{"formula": "Mn4B2S6O25", "sg": "P-3", "xc": "r²SCAN+U", "number of 3d electrons per manganese atom in filled states": 5.1, "normalized first moment of the occupied Mn 3d projected density of states about the VBM [eV]": -1.75, "number of 2p electrons per boron atom in filled states": 1.1, "normalized first moment of the occupied B 2p projected density of states about the VBM [eV]": -7.88, "number of 3p electrons per sulfur atom in filled states": 1.2, "normalized first moment of the occupied S 3p projected density of states about the VBM [eV]": -7.16}
{"formula": "Mg2Ag4Zn", "sg": "Cmmm", "xc": "r2SCAN meta-GGA", "number of 4d electrons per silver atom in filled states": 9.9, "occupied Ag 4d band center relative to the Fermi level [eV]": -5.20, "number of 3d electrons per zinc atom in filled states": 10, "occupied Zn 3d band center relative to the Fermi level [eV]": -7.66}
{"formula": "RbPuVF6", "sg": "Imma", "xc": "r²SCAN+U", "number of 3d electrons per vanadium atom in filled states": 3.4, "normalized first moment of the occupied V 3d projected density of states about the VBM [eV]": -0.86, "number of 2p electrons per fluorine atom in filled states": 5.6, "normalized first moment of the occupied F 2p projected density of states about the VBM [eV]": -6.11}
{"formula": "Sc3IrAl3Si2", "sg": "P-62m", "xc": "r2SCAN meta-GGA", "number of 3d electrons per scandium atom in filled states": 1.9, "occupied Sc 3d band center relative to the Fermi level [eV]": -2.49, "number of 5d electrons per iridium atom in filled states": 8.2, "occupied Ir 5d band center relative to the Fermi level [eV]": -3.47, "number of 3p electrons per aluminum atom in filled states": 2.3, "occupied Al 3p band center relative to the Fermi level [eV]": -4.17}
{"formula": "InGa2CrS6", "sg": "C2/c", "xc": "r2SCAN meta-GGA", "number of 5s electrons per indium atom in filled states": 0.9, "normalized first moment of the occupied In 5s projected density of states about the VBM [eV]": -6.42, "number of 5p electrons per indium atom in filled states": 1.5, "number of 4s electrons per gallium atom in filled states": 0.9, "normalized first moment of the occupied Ga 4s projected density of states about the VBM [eV]": -7.96, "number of 4p electrons per gallium atom in filled states": 1.7}
{"formula": "Mg2PdAgAu4", "sg": "P4/mmm", "xc": "r2SCAN meta-GGA", "number of 4d electrons per palladium atom in filled states": 9.6, "occupied Pd 4d band center relative to the Fermi level [eV]": -2.55, "number of 4d electrons per silver atom in filled states": 9.9, "occupied Ag 4d band center relative to the Fermi level [eV]": -5.10, "number of 5d electrons per gold atom in filled states": 9.8, "occupied Au 5d band center relative to the Fermi level [eV]": -4.76}
{"formula": "Ti5Ga2C3", "sg": "R-3m", "xc": "r2SCAN meta-GGA", "number of 3d electrons per titanium atom in filled states": 2.8, "occupied Ti 3d band center relative to the Fermi level [eV]": -2.48, "number of 4s electrons per gallium atom in filled states": 1.2, "occupied Ga 4s band center relative to the Fermi level [eV]": -5.81, "number of 4p electrons per gallium atom in filled states": 2.3, "occupied Ga 4p band center relative to the Fermi level [eV]": -2.43}
{"formula": "LuAc2SbO7", "sg": "Imma", "xc": "r2SCAN meta-GGA", "number of 2p electrons per oxygen atom in filled states": 4.9, "normalized first moment of the occupied O 2p projected density of states about the VBM [eV]": -2.20}
{"formula": "C9H16B10N2", "sg": "P-1", "xc": "r²SCAN+rVV10", "number of 2p electrons per nitrogen atom in filled states": 3.6, "normalized first moment of the occupied N 2p projected density of states about the VBM [eV]": -4.50}
{"formula": "Y2CF", "sg": "P2/m", "xc": "r2SCAN meta-GGA", "number of 4d electrons per yttrium atom in filled states": 1.7, "occupied Y 4d band center relative to the Fermi level [eV]": -2.95, "number of 2p electrons per carbon atom in filled states": 3.4, "occupied C 2p band center relative to the Fermi level [eV]": -1.94, "number of 2p electrons per fluorine atom in filled states": 5.5, "occupied F 2p band center relative to the Fermi level [eV]": -8.12}
{"formula": "BaSrIn2Ge2", "sg": "P-3m1", "xc": "r2SCAN meta-GGA", "number of 4s electrons per germanium atom in filled states": 1.4, "occupied Ge 4s band center relative to the Fermi level [eV]": -8.61, "number of 4p electrons per germanium atom in filled states": 3.3, "occupied Ge 4p band center relative to the Fermi level [eV]": -2.51}
{"formula": "Ba3BiO3Cl3", "sg": "Pnma", "xc": "r²SCAN+rVV10", "number of 2p electrons per oxygen atom in filled states": 5.2, "normalized first moment of the occupied O 2p projected density of states about the VBM [eV]": -1.04, "number of 3p electrons per chlorine atom in filled states": 5.8, "normalized first moment of the occupied Cl 3p projected density of states about the VBM [eV]": -1.96}